## CePrH₂Cl₄ (No. 187)
r2SCAN+rVV10 results
volume of the unit cell (8 atoms): 175.1 Å³
volume per atom: 21.89 Å³

## C11H11F2NO3 (P21)
r2SCAN+rVV10 results
volume of the unit cell: 522.5 Å³
number of formula units Z: 2

## HfZrMoN₂ (No. 160)
HSE06 results
unit cell volume (hexagonal axes): 193.3 Å³
number of formula units Z: 3

## NaCl-type barium monoselenide
r2SCAN+D3(BJ) results
volume of the unit cell (8 atoms): 291.3 Å³
volume per atom: 36.41 Å³

## TiIrGe₂ (No. 31)
PBEsol results
unit-cell volume (8 atoms): 126.7 Å³
volume per atom: 15.83 Å³

## RbBrCl₂ (No. 166)
vdW-DF2 results
unit cell volume (hexagonal axes): 383.4 Å³
number of formula units Z: 3
volume per atom: 31.95 Å³

## Li2GeSSe2 (Cmc21)
PET-OMat-S (machine-learned potential) results
unit cell volume (24 atoms): 557.4 Å³

## TiNbVBi (I4/mmm)
r²SCAN results
cell volume V: 290.7 Å³
number of atoms in the cell: 16

## Hg₂CdZnS₄ (No. 121)
r²SCAN results
unit cell volume (16 atoms): 385.1 Å³

## TiRh (No. 166)
PBEsol results
volume of the conventional unit cell (hexagonal axes): 89.39 Å³
number of formula units Z: 3
volume per atom: 14.90 Å³

## delta′-niobium mononitride (No. 194)
PET-OMAD-S (machine-learned potential) results
unit cell volume (Z = 2): 42.72 Å³
volume per atom: 10.68 Å³

## LuAu2Sn (Fm-3m)
MACE-MPA-0 (machine-learned potential) results
conventional cell volume: 339.8 Å³
number of formula units Z: 4

## VMoS₂Se₂ (No. 187)
r2SCAN+rVV10 results
unit-cell volume (Z = 1): 115.5 Å³

## LiSr₂AgB₂S₆ (No. 14)
r²SCAN results
volume of the conventional unit cell (Z = 4): 1049 Å³

## double perovskite cesium sodium indium chloride
HSEsol results
conventional cell volume: 1153 Å³
number of formula units Z: 4

## BaSr₂Zn₃O₆ (No. 5)
PBEsol results
unit cell volume (Z = 2): 371.1 Å³